BiCoSeO6 (P-31c) / r²SCAN+U / linear pressure coefficient of E_g -1.6 meV/GPa / calculated change in band gap per unit volumetric strain 0.27 eV / calculated change in the smallest direct energy gap per unit volumetric strain -0.46 eV / incompressibility K 168 GPa
CaCo2B2N (I4/mmm) / the RPA on the volume (on r²SCAN's orbitals) / RPA equilibrium volume 10.48 Å3/atom